Calculated properties

With r2SCAN, we obtain for MoWGe2Si2 in Cmmm an electron-phonon coupling constant λ of 0.089 and an electrons' mean free path at 300 K of 37.22 nm.
With r2SCAN+rVV10, we obtain for K2Hg2PtCl8 in C2/m a mean Bader charge (K) of 0.88 e, a mean Bader charge (Hg) of 0.90 e, a mean Bader charge (Pt) of 0.58 e and a mean Bader charge (Cl) of -0.52 e.